Ruddlesden-Popper TiSr2O4 was studied in SevenNet-0 (machine-learned potential), where its cell volume (Z = 2) equals 195.3 Å³.